Calculated properties

1. monoclinic Y$_4$O in C2/c, monoclinic: r2SCAN+rVV10 avg. Bader vol. (Y) 32.4 Å³, avg. Bader vol. (O) 14.1 Å³
2. hexagonal ScNb$_2$Zn$_6$ in P6/mmm, hexagonal: DFT-r2SCAN ΔE$_f$ -0.18 eV atom⁻¹
3. tetragonal Y$_2$FeCuC in P4/mmm, tetragonal: DFT-r2SCAN modulus of rigidity 57.4 GPa, elastic modulus (E) 144 GPa, ν 0.26, ρ 5.70 g/cm³, modulus of hydrostatic compression 98.9 GPa, universal anisotropic index 1.3
4. tetragonal MgHgZn$_2$Se$_4$ in I$\bar{4}$2m, tetragonal: MS0 V/N 25.1 Å3/atom